Simulation summary

According to PET-OMAD-S (machine-learned potential), rhombohedral Sn4STe3 in R-3m has an elastic modulus C44 of 44.51 GPa, an isotropic Poisson ratio (VRH) of 0.291, a polycrystalline longitudinal sound velocity of 3.495 km/s, an isotropic aggregate VS of 1.899 km/s and a Debye temperature from elastic constants of 205.4 K.
According to PET-OMat-S (machine-learned potential), orthorhombic potassium calcium bromide KCaBr3 in Cmcm ((001) biaxial strain, ε∥ = -2.25%, ε⊥ = 0) has a strain energy of 4.435 meV/atom and an average in-plane stress (tensile positive) of -0.995 GPa.